* CoAgZn₆ [P4/mmm]: r2SCAN meta-GGA site moments (Co) 1.49 μB
* W₃Te₂S₄ [Fmm2]: r2SCAN+rVV10 volume 21.0 Å³ per atom
* Zr6NbIn5 [Cmmm]: r2SCAN meta-GGA unscreened plasma energy of free electrons 2.62 eV, least unscreened plasma energy over polarisations 2.26 eV, lowest plasmon 14.61 eV, sunlight absorbed by an opaque piece 44 %, daylight through a 10 nm film 21 %, width of hyperbolic range 0.00 eV
* vanadyl arsenate [P2₁/c], temp. 600 K: r2SCAN+rVV10 lattice thermal conductivity (a) 4.8 W/(m K), lattice thermal conductivity (b) 1.4 W/(m K), lattice thermal conductivity (c) 4.7 W/(m K)